DFT results

Task: estimate the r2SCAN+rVV10 result for trigonal Li<sub>2</sub>Ca<sub>11</sub>Si<sub>4</sub>S<sub>14</sub> in P-3m1, trigonal.
Answer: calculated Kane energy parameter of the lowest vertical band-to-band transition 1.36 eV

Task: estimate the r2SCAN+U result for rhombohedral MnFe<sub>2</sub>TiO<sub>6</sub> in R-3, rhombohedral.
Answer: calculated Kane energy parameter of the lowest vertical band-to-band transition 0.00 eV, calculated optical absorption edge minus bandgap 0.07 eV, birefringence Δn at 589 nm 0.410 and optical constant n at 589 nm 3.32

Task: estimate the r²SCAN result for triclinic Ag<sub>2</sub>CuAsO<sub>4</sub> in P1, triclinic.
Answer: calculated Kane energy parameter of the lowest vertical band-to-band transition 0.27 eV

Q: What does r²SCAN give for orthorhombic CsCuO in Cmcm, orthorhombic (gap: HSE06, wavelength: 589, thickness: 500)?
A: The calculated Kane energy parameter of the lowest vertical band-to-band transition is 0.00 eV.